Computed values

Na₂VO(P₂O₇) (#14), (1 0 0) face, top layer O (out of NaO), then Na (out of NaO) and OP, from the bulk band edges / r²SCAN+U / surface electron affinity 4.09 eV
CoI₃ (#148), nanosheet, 2 layers / DFT-LDA / surface electron affinity 4.89 eV
In₃AlP₄ (#215), (1 0 0) face, top layer half a plane of In, then 2 P, from the bulk band edges / r²SCAN / surface electron affinity 3.35 eV
Sc₄C₂SbTe (#187), (112̄0) face, 6.9 Å film / HSE / surface electron affinity 3.23 eV
Sr₃IrO₆ (#14), (1 0 1̄) face, top layer O, then O, from the bulk band edges / HSE / surface electron affinity 4.12 eV
Cr(SO₄)F (#15), (0 0 1) face, top layer half a plane of Cr, then O, from the bulk band edges / r²SCAN+U / surface electron affinity 6.10 eV
PoHgSe₂ (#12), nanosheet, 4 layers / MGGAC / surface electron affinity 4.31 eV
CdIn₂SiAs₄ (#121), (0 0 1) face, top layer half a plane of In, then 2 As, from the bulk band edges / r²SCAN+rVV10 / surface electron affinity 4.15 eV
WMo4S4Se6 (Cm), sheet, 1 layer / rVV10 (remark: doubtful) / surface electron affinity 4.27 eV
Ba₄PtO₆ (#167), (011̄2) face, top layer half a plane of Ba, then O, from the bulk band edges / r²SCAN (remark: The ionisation energy lies outside the usual range, so it may be wrong) / surface electron affinity -0.76 eV
BaCaCrF₇ (#13), (0 0 1) face, top layer 3 F, then Ba, from the bulk band edges / HSE / surface electron affinity 1.35 eV
LaMoO₄ (#15), (1 1 1̄) face, top layer half a plane of O, then Mo, O, O, La, O, O, La, O, O, Mo, 2 O and Mo, from the bulk band edges / r²SCAN+U / surface electron affinity 4.90 eV
Y₃Au₃Sb₄ (#220), (2 1 1) face, top layer Au, then Sb, from the bulk band edges / HSE / surface electron affinity 4.35 eV
AgCu₂TaSe₄ (#111), (1 0 1) face, top layer half a plane of AgCuSe₂, then Se, from the bulk band edges / HSE / surface electron affinity 3.38 eV
Pb₃CdSnS₅ (#160), (112̄0) face, 8.2 Å film / GGA-PBEsol / surface electron affinity 3.41 eV
Mg₄Te₃Se (#115), (1 1 4) face, top layer Mg₄Te₃Se, then Mg₄Te₃Se, from the bulk band edges / r²SCAN+rVV10 / surface electron affinity 3.36 eV
Bi₃GaS₆ (#36), (1 1 0) face, top layer S, then Bi, S and S, from the bulk band edges / HSE / surface electron affinity 4.26 eV
In2TeS4 (I4/m), (101) surface, ending in S over In, S and Te, from the bulk band edges / HSE / surface electron affinity 4.05 eV
WTiSi₂C₄ (#156), (112̄0) face, 6.3 Å film / rev-vdW-DF2 / surface electron affinity 4.44 eV
InGa₃N₂Sb₂ (#160), (112̄0) face, 9.5 Å film / r²SCAN / surface electron affinity 4.35 eV
Mg2CdTeSe2 (Cmc21), (100) surface, ending in CdTe over MgSe, from the bulk band edges / HSE / surface electron affinity 3.73 eV
Cu₃VTe₃Se (#160), (112̄0) face, top layer half a plane of Cu₂Te₂, then CuVTeSe, from the bulk band edges / r²SCAN / surface electron affinity 3.75 eV
YFBr₂ (#71), nanosheet, 4 layers / optB86b-vdW / surface electron affinity 3.90 eV
CsGdS₂ (#166), (0001) face, top layer half a plane of Cs, then S, from the bulk band edges / HSE / surface electron affinity -0.73 eV